1. ScTi4Pt5 (P4/mmm): r2SCAN meta-GGA sizes of spin moments (with spin-orbit coupling, Ti) 0.61 μB
2. Ge₂Li₂Te₃ (No. 12): DFT-LDA onset of strong absorption (10 per μm) 1.121 eV, reflectance at 589 nm 50.46 %, refractive index at 589 nm 3.332, extinction coefficient at 589 nm 2.853, refractive index at 193 nm 1.449, extinction coefficient at 193 nm 1.800